First-principles data

compound	space group	method	result
orthorhombic Cs5Au2Br	Cmcm, #63	DFT-r2SCAN	field gradient Vzz (Br) -1.03 ×10²¹ V/m²; field gradient's asymmetry (Br) 0.15; quadrupole coupling size (Br) 7.71 MHz; highest NQR line (Br) 3.87 MHz
trigonal AcCr(PO4)2	P-3, #147	r2SCAN+U	field gradient Vzz (P) -0.24 ×10²¹ V/m²; field gradient's asymmetry (P) 0.00